Computed values

Q: What does r²SCAN+rVV10 give for amorphous 57.1ZrO₂–19Al₂O₃–23.8HfO₂ (mol%) (remark: a learned potential made the glass)?
A: The S_vib(300 K) is 2.09 k_B per atom and the ZPVE is 74.5 meV atom⁻¹.

Q: What does r²SCAN give for Tb₅S₇ [C2/m, No. 12]?
A: The energy above the convex hull is 0.0 meV atom⁻¹, the DOS at the Fermi level is 0.11 per eV per atom, the unenhanced Sommerfeld coefficient γ is 3.1 mJ/(mol K²) and the ρ is 6.10 g/cm^3.

Q: What does PET-MAD, harmonic, on a structure that the potential relaxed and DFT didn't give for Li₃O [Pmmn, No. 59]?
A: The MLIP ratio of the top to the bottom of the first phonon gap (1 if gapless) is 1, the zero-point energy from a machine-learned potential is 74.8 meV atom⁻¹ and the S_vib (298 K, MLIP) is 60.0 J/(mol K).

Task: estimate the r²SCAN result for Zr₅Mn [C2/m, No. 12].
Answer: energy above the convex hull 119 meV atom⁻¹, cohesive energy per atom 5.20 eV per atom, DOS at the Fermi level 1.32 per eV per atom, unenhanced Sommerfeld coefficient γ 18.72 mJ/(mol K²) and ρ 6.52 g/cm^3

Task: estimate the r²SCAN, harmonic, at constant volume result for Sc₂AsTe [P6₃/mmc, No. 194].
Answer: harmonic heat capacity CV at 298 K (r2SCAN) 94.0 J/(mol K)

Q: What does r²SCAN give for BaPdGa₃ [Cmcm, No. 63]?
A: The energy above the convex hull is 5 meV atom⁻¹, the cohesive energy per atom is 3.55 eV per atom, the DOS at the Fermi level is 0.34 per eV per atom, the unenhanced Sommerfeld coefficient γ is 4.05 mJ/(mol K²) and the ρ is 6.94 g/cm^3.

Q: What does r²SCAN give for Sr₂Au₃ [Cmcm, No. 63]?
A: The energy above the convex hull is 10 meV atom⁻¹, the cohesive energy per atom is 3.57 eV per atom, the DOS at the Fermi level is 0.37 per eV per atom, the unenhanced Sommerfeld coefficient γ is 4.40 mJ/(mol K²), the ρ is 9.30 g/cm^3 and the SOC-corrected formation energy is -0.787 eV per atom.

As measured, Cr2AlC (P63/mmc) has a heat capacity of 84 J/(mol K) (ceramic, 298 K).
Q: What does r²SCAN, quasi-harmonic to first order, at constant pressure, with the electrons' part, if any give for 211 MAX phase Cr₂AlC?
A: The r2SCAN isobaric heat capacity at 300 K is 80.0 J/(mol K).

Q: What does PBEsol+DMFT give for CoNiCu₂ [P-6m2, No. 187]?
A: The Sommerfeld parameter γ is 42.68 mJ/(mol K²).

Q: What does PBEsol+DMFT give for ZrNbC [P-3m1, No. 164] (2/2 SL)?
A: The Sommerfeld parameter γ is 4.530 mJ/(mol K²).

Q: What does r²SCAN give for Pd3Cu2Au4 [C2/m]?
A: The energy above the convex hull is 18 meV atom⁻¹, the cohesive energy per atom is 3.86 eV per atom, the DOS at the Fermi level is 0.28 per eV per atom, the unenhanced Sommerfeld coefficient γ is 5.85 mJ/(mol K²), the ρ is 14.83 g/cm^3 and the SOC-corrected formation energy is -0.119 eV per atom.

In experiments on Fe3Al (DO3, Fm-3m), the density is 6720 kg/m³ (nominal Fe3Al, alloy listed with about 2.5 wt% Cr and 1 wt% Nb).
Q: What does r²SCAN give for Fe3Al [Pm-3n]?
A: The energy above the convex hull is 81 meV atom⁻¹, the cohesive energy per atom is 4.50 eV per atom, the DOS at the Fermi level is 0.50 per eV per atom, the unenhanced Sommerfeld coefficient γ is 4.76 mJ/(mol K²) and the ρ is 6.57 g/cm^3.